r²SCAN with HSE06 band edges gives O vacancy in CaSi(BO3)2 [R-3] (in the growth that favours it most) a formation energy E_f of the defect with charge +2 for a Fermi level at the top of the valence band of -6.04 eV, a formation energy E_f of the defect with charge +1 for a Fermi level at the top of the valence band of -1.42 eV, a formation energy E_f of the defect with charge 0 for a Fermi level at the top of the valence band of 2.33 eV, a formation energy E_f of the defect with charge -1 for a Fermi level at the top of the valence band of 8.80 eV and a formation energy E_f of the defect with charge -2 for a Fermi level at the top of the valence band of 16.16 eV.
r2SCAN gives hole self-trapping in monoclinic SrGa2Si2O8 [P2_1/c] a polaron binding energy of 0.92 eV, an energy level above the valence band maximum of 2.24 eV and a distortion energy E_dist of 1.32 eV.
r²SCAN with HSE06 band edges gives an iridium monovacancy in orthorhombic Ir2S3 [Pbcn] (in the growth that favours it most) (remark: further charges may be stable) a formation energy E_f of the defect with charge -2 for a Fermi level at the top of the valence band of 3.94 eV and a formation energy E_f of the defect with charge -3 for a Fermi level at the top of the valence band of 4.47 eV.
r2SCAN predicts that monoclinic CsAlSe3 [Cc] (+1.6% biaxial strain in the (001) plane, other dimensions held) has a lowest zone-center optical phonon frequency (negative if imaginary) of 25.35 cm-1.
r²SCAN+D4 predicts that In3GaAlAs5 [R3m] has a hole effective mass (harmonic mean over directions) of 0.085 m_0.
HSE06 + SOC predicts that hole carriers in trigonal Cd2SeS [P3m1] has a maximum PF/τ at 300 K with a Seebeck coefficient of at least 100 μV/K in magnitude of 4.5 ×10¹⁰ W/(m K² s).
r2SCAN predicts that Na2AcIrO6 [P21/c] has a mean Bader effective charge QB of Na of 0.88 e, a mean Bader effective charge QB of Ac of 2.31 e, a mean Bader effective charge QB of Ir of 2.47 e and a mean Bader effective charge QB of O of -1.09 e.
r2SCAN gives monoclinic LiAgGaF5 [C2/c] a valence-band separation Ev1 − Ev2 of 0.00 eV.
PBEsol predicts that neutral rhodium on the germanium site (site 1 of 3) in tetragonal La2Ir3RhGe4 [P-4m2] (30-atom cell) has a density of states N(E) averaged over approximately EF ± 0.4 eV of 0.572 states/eV per atom.
r2SCAN predicts that hexagonal SrRuGe3 [P6_3/mmc] has a worst-axis resistivity scaling figure of merit ρ0 × λ of 85.4 ×10⁻¹⁶ Ω m².
r²SCAN+rVV10 gives orthorhombic Rb2SnAs2 [Ibam] a bulk modulus divided by modulus of rigidity of 2.95, a speed of longitudinal sound waves of 2.75 km s⁻¹, a transverse speed of sound of 1.33 km s⁻¹, an average speed of sound of 1.49 km s⁻¹, a TD of 135 K and a lower limit of lattice thermal conductivity of 0.28 W/m·K.
r2SCAN gives orthorhombic La2RhGa5 [Cmcm] a nearest-neighbour Rh–Ga distance of 2.46 angstrom, a minimum Ga–Ga interatomic distance of 2.55 angstrom and a nearest-neighbour La–Ga distance of 3.14 angstrom.
r²SCAN+U+rVV10 shifted to the HSE06 gap gives RbZnTiCl6 [C2] a 589 nm refractive index for polarization 20° off the c-axis of 1.75, an index of refraction at 24° to the a-axis for a wavelength of 589 nm of 1.78 and a refractive index at 589 nm in a direction 14° from the b axis of 1.78.
r²SCAN + SOC predicts that monoclinic MnZrSe4 [C2/m] has a spin magnetization μ₀M of 0.25 T.
r2SCAN gives cubic SrLaAuIn [F-43m] a Sr 4d projected DOS at the Fermi level (states/eV per Sr atom) of 0.39, a La 5d projected DOS at the Fermi level (states/eV per La atom) of 0.82, a La 4f projected DOS at the Fermi level (states/eV per La atom) of 0.14, an Au 5d projected DOS at the Fermi level (states/eV per Au atom) of 0.14, an In 5s projected DOS at the Fermi level (states/eV per In atom) of 0.026 and an In 5p projected DOS at the Fermi level (states/eV per In atom) of 1.29.
r2SCAN predicts that tetragonal SrPd2GeSi [I4mm] has an optical absorption per unit volume of a small spherical particle in water between 400 and 700 nm of 30 μm²/μm³ and an optical absorption per unit volume of a small spherical particle in water between 700 and 1350 nm of 7.3 μm²/μm³.
r²SCAN+rVV10 predicts that tetragonal NiAu4In [P4/mmm] (remark: doubtful) has a density of states N(E) averaged over approximately EF ± 0.2 eV of 0.442 states/eV per atom.
PBEsol predicts that MnCrB2 [Amm2] has a lowest zone-center optical phonon frequency (negative if imaginary) of 281.0 cm-1.
r²SCAN + SOC gives tetragonal VN [I4_1md] (remark: The undoped crystal's own electrons and holes change the coefficient by 10 μV/K or more up to 10¹⁹ per cm³ at 300 K, up to 10²⁰ at 600 K and up to 10²⁰ at 900 K, and the second set's often at heavier doping and lower temperature too. Those values hang on the gap, and on giving electrons and holes the same relaxation time. r2SCAN usually makes a gap too narrow. HSE06 gives these bands a gap of 0.34 eV) a Seebeck coefficient at zero doping and T = 300 K of 91 uV/K, a Seebeck coefficient at zero doping and T = 600 K of 45 uV/K and a Seebeck coefficient at zero doping and T = 900 K of 34 uV/K.
HSE06 predicts that monoclinic TiTa2O6 [C2/m] has a magnitude of the largest Ti magnetic moment within atomic spheres of 1.12 μB.
r2SCAN gives trigonal Gd2O2(CN2) [P-3m1] an asymptotic Curie temperature of -24 K.
r²SCAN + SOC predicts that hole carriers in tetragonal CdZn3Se4 [P-4m2] has a S at carrier concentration 1e+18 cm⁻³ and T = 600 K of 606 uV/K, a S at carrier concentration 1e+19 cm⁻³ and T = 600 K of 409 uV/K, a S at carrier concentration 1e+20 cm⁻³ and T = 600 K of 224 uV/K and a S at carrier concentration 1e+21 cm⁻³ and T = 600 K of 78 uV/K.
HSE06 gives a selenium monovacancy in monoclinic YScO2Se [P2_1/m] (remark: further charges may be stable) a trap level Et − Ev (+2/+1) of 1.70 eV, a trap depth Ec − Et (+2/+1) of 1.54 eV, a trap level Et − Ev (+1/0) of 2.40 eV and a trap depth Ec − Et (+1/0) of 0.85 eV.
r2SCAN gives monoclinic Ni2CuAl2 [C2/c] a bare conduction-electron plasma energy Ep of 4.37 eV, a minimum unscreened ħω_p over polarizations of 3.70 eV, an energy of the lowest-lying plasmon of 17.62 eV, a plasmonic quality factor −ε1/ε2 at 633 nm of 0.40, a solar-weighted absorptance of an optically thick sample of 39 % and a T_vis of a 10 nm film of 35 %.